Computed values

hexagonal La3BeAlS7 in P6_3, Li-for-Be substitution | DFT-HSE06 | (+/-) level relative to the valence band maximum 0.62 eV | (+/-) level's depth below the conduction band minimum 2.38 eV
alpha-quartz SiO2, F–F defect pair (F_i–F_O) | PBE0 | (0/2-) level relative to the valence band maximum 7.46 eV
hexagonal GaTe in P63/mmc, Sb on Te's site | r²SCAN+rVV10 with HSE06 band edges | (0/-) level relative to the valence band maximum 0.04 eV | (0/-) level's depth below the conduction band minimum 0.86 eV
monoclinic Ca4Ta2O9 in P2_1/c, N-for-O substitution, Wyckoff position 4e at (0.48, 0.21, 0.22) | DFT-HSE06 (remark: further charges may be stable) | (3+/2+) level relative to the valence band maximum 1.43 eV | (3+/2+) level's depth below the conduction band minimum 4.15 eV | (2+/+) level relative to the valence band maximum 2.09 eV | (2+/+) level's depth below the conduction band minimum 3.49 eV | (+/-) level relative to the valence band maximum 2.30 eV | (+/-) level's depth below the conduction band minimum 3.28 eV